DFT results

Task: estimate the G0W0 with the Wannier-Mott model (from r²SCAN) result for InNaGeSe4 (P21/c, monoclinic) (remark: with the binding by the Wannier-Mott model).
Answer: calculated optical gap E_opt from G_0W_0 plus the Bethe-Salpeter equation 2.82 eV and lowest zero-momentum exciton energy EX (G0W0/BSE) 2.82 eV

Task: estimate the G0W0 with the Bethe-Salpeter equation (from r²SCAN) result for Rb3YNb2O8 (P-3m1).
Answer: calculated optical gap E_opt from G_0W_0 plus the Bethe-Salpeter equation 5.21 eV, lowest zero-momentum exciton energy EX (G0W0/BSE) 5.29 eV and calculated exciton binding energy Eb accounted for in the optical band gap 1.68 eV